HfNi2Si2 (space group I4/mmm, tetragonal)
functional: DFT (r2SCAN)
density of states N(E) averaged over approximately EF ± 0.2 eV: 0.487 states/eV per atom